Formula & Symmetry & Theory & Volume per atom of the crystalline phase at the predicted melting temperature (DFT-MD) [Å3/atom] \\
\hline
tetragonal LiTm$_3$In$_4$ & P4/mmm & ab initio molecular dynamics (r2SCAN, at a learned potential's melting point) & 25.23 \\